NiCuF5 (P-1) was studied in PBEsol+U, where its highest polar LO phonon frequency equals 672 cm^-1.